Computed values

When orthorhombic CsSmZnTe₃ in Cmcm is calculated with r2SCAN+rVV10, the specific heat capacity at constant volume cV (T = 298 K) is 0.200 J g⁻¹ K⁻¹. We ran r2SCAN+rVV10 on tetragonal AgInGeSe₄ in I4̄ and found that its specific heat capacity at constant volume cV (T = 298 K) is 0.272 J g⁻¹ K⁻¹. When monoclinic silicon pyrophosphate is calculated with DFT (r2SCAN), the specific heat capacity at constant volume cV (T = 298 K) is 0.705 J g⁻¹ K⁻¹. When LaAg2O4 in C2/c is calculated with DFT (r2SCAN), the specific heat capacity at constant volume cV (T = 298 K) is 0.348 J g⁻¹ K⁻¹. We ran DFT (r2SCAN) on monoclinic potassium nitrite in Cm and found that its specific heat capacity at constant volume cV (T = 298 K) is 0.896 J g⁻¹ K⁻¹. We ran r2SCAN+rVV10 on Cu2MoS4 in P-42m and found that its specific heat capacity at constant volume cV (T = 298 K) is 0.438 J g⁻¹ K⁻¹. We ran DFT (r2SCAN) on BaY2GeN4 in Cmcm and found that its specific heat capacity at constant volume cV (T = 298 K) is 0.365 J g⁻¹ K⁻¹. When monoclinic Ca₄Al₂Si₂O₁₁ in C2 is calculated with DFT (r2SCAN), the specific heat capacity at constant volume cV (T = 298 K) is 0.752 J g⁻¹ K⁻¹.